crystal	space group	functional	highest phonon energy ħω_max [meV]
AuCu3-type Ga$_{3}$Sc	-	r2SCAN meta-GGA	33
intermetallic CaHgSn	No. 186	r2SCAN meta-GGA	24
NaPt$_{3}$B (sodium platinum boride)	No. 191	PBEsol+SOC	78
intermetallic YbIrIn$_{5}$	No. 123	PBEsol+SOC	23
Zr$_{5}$CSb$_{3}$	No. 193	PBEsol+SOC	77
YCd3	Cmcm	r2SCAN meta-GGA	20
intermetallic MgAg$_{4}$Al	No. 38	r2SCAN meta-GGA	31
intermetallic CaScPt$_{2}$	No. 123	PBEsol+SOC	36
Ti2ZnGa3	Cmmm	r2SCAN meta-GGA	38
intermetallic Mg$_{2}$AgAu$_{4}$Zn	No. 123	PBEsol+SOC	34
Hf$_{3}$C$_{2}$N	No. 164	r2SCAN meta-GGA	87